Crystal  Space group  Method  Result
PtRb2As2  Cmcm, No. 63  r2SCAN+rVV10 shifted to the HSE06 gap  calculated offset of the absorption onset above the band gap 0.72 eV; direct optical absorption onset E_onset at 10 μm⁻¹ 2.01 eV; optical absorption coefficient for vertical transitions at a wavelength of 589 nm 13 per μm; theoretical maximum power conversion efficiency of a 0.5 μm thick solar cell from direct absorption 17.2 %
K2TeI6  P21/c, No. 14  r2SCAN+rVV10 shifted to the HSE06 gap  calculated offset of the absorption onset above the band gap 0.27 eV; direct optical absorption onset E_onset at 10 μm⁻¹ 2.58 eV; optical absorption coefficient for vertical transitions at a wavelength of 589 nm 0.00 per μm; theoretical maximum power conversion efficiency of a 0.5 μm thick solar cell from direct absorption 11.9 %
HgPSeS2  P-1  r2SCAN+rVV10 shifted to the HSE06 gap  calculated offset of the absorption onset above the band gap 0.40 eV; direct optical absorption onset E_onset at 10 μm⁻¹ 3.28 eV; optical absorption coefficient for vertical transitions at a wavelength of 589 nm 0.00 per μm; theoretical maximum power conversion efficiency of a 0.5 μm thick solar cell from direct absorption 6.6 %
PaCuSrS4  P21/m, No. 11  r2SCAN shifted to the HSE06 gap  calculated offset of the absorption onset above the band gap 0.08 eV; direct optical absorption onset E_onset at 10 μm⁻¹ 1.59 eV; optical absorption coefficient for vertical transitions at a wavelength of 589 nm 26 per μm; theoretical maximum power conversion efficiency of a 0.5 μm thick solar cell from direct absorption 31.0 %
BaNaAs  P-62m, No. 189  r2SCAN+rVV10 shifted to the HSE06 gap  calculated offset of the absorption onset above the band gap 0.23 eV; direct optical absorption onset E_onset at 10 μm⁻¹ 2.20 eV; optical absorption coefficient for vertical transitions at a wavelength of 589 nm 7.9 per μm; theoretical maximum power conversion efficiency of a 0.5 μm thick solar cell from direct absorption 26.6 %
V4InCuS8  I-4m2, No. 119  r2SCAN shifted to the HSE06 gap  calculated offset of the absorption onset above the band gap 0.03 eV; direct optical absorption onset E_onset at 10 μm⁻¹ 1.71 eV; optical absorption coefficient for vertical transitions at a wavelength of 589 nm 21 per μm; theoretical maximum power conversion efficiency of a 0.5 μm thick solar cell from direct absorption 29.4 %
Sn2InYBr8  P2/m, No. 10  r2SCAN+rVV10 shifted to the HSE06 gap  calculated offset of the absorption onset above the band gap 0.51 eV; direct optical absorption onset E_onset at 10 μm⁻¹ 3.48 eV; optical absorption coefficient for vertical transitions at a wavelength of 589 nm 0.00 per μm; theoretical maximum power conversion efficiency of a 0.5 μm thick solar cell from direct absorption 4.5 %
C19H16O3  P-1, No. 2  r2SCAN+rVV10 shifted to the HSE06 gap  calculated offset of the absorption onset above the band gap 0.05 eV; direct optical absorption onset E_onset at 10 μm⁻¹ 2.65 eV; optical absorption coefficient for vertical transitions at a wavelength of 589 nm 0.00 per μm; theoretical maximum power conversion efficiency of a 0.5 μm thick solar cell from direct absorption 14.4 %
In4As3P  Pmm2  r2SCAN+rVV10 shifted to the HSE06 gap  calculated offset of the absorption onset above the band gap 0.08 eV; direct optical absorption onset E_onset at 10 μm⁻¹ 2.18 eV; optical absorption coefficient for vertical transitions at a wavelength of 589 nm 9.0 per μm; theoretical maximum power conversion efficiency of a 0.5 μm thick solar cell from direct absorption 19.2 %
AlCuCl5  C2/c, No. 15  r2SCAN+rVV10 shifted to the HSE06 gap  calculated offset of the absorption onset above the band gap 0.10 eV; direct optical absorption onset E_onset at 10 μm⁻¹ 2.60 eV; optical absorption coefficient for vertical transitions at a wavelength of 589 nm 0.00 per μm; theoretical maximum power conversion efficiency of a 0.5 μm thick solar cell from direct absorption 11.4 %
La3FeWO6S3  P63/m  r2SCAN shifted to the HSE06 gap  calculated offset of the absorption onset above the band gap 0.04 eV; direct optical absorption onset E_onset at 10 μm⁻¹ 2.08 eV; theoretical maximum power conversion efficiency of a 0.5 μm thick solar cell from direct absorption 20.5 %
VRbCl6  C2/m, No. 12  r2SCAN+rVV10 shifted to the HSE06 gap  calculated offset of the absorption onset above the band gap 0.07 eV; direct optical absorption onset E_onset at 10 μm⁻¹ 2.03 eV; optical absorption coefficient for vertical transitions at a wavelength of 589 nm 13 per μm; theoretical maximum power conversion efficiency of a 0.5 μm thick solar cell from direct absorption 25.3 %